DFT results

formula, symmetry, method, remark, magnetic moment [μB per formula unit]
Tl8Sm7InSe16, R-3m, r2SCAN+rVV10, 4f moments left out, 0.00
VHfS₂Se₂, P-3m1, PBE+D3(BJ), another spin order may be lower, 1.11